Sr<sub>2</sub>Ir<sub>3</sub>Be [P6<sub>3</sub>/mmc] / DFT-r2SCAN / cell volume V (12 atoms) 219.6 Å³
Sr2ScNbO6 [P4/mmm] / DFT-PBE / unit cell volume (10 atoms) 137.1 Å³ / volume per atom 13.71 Å³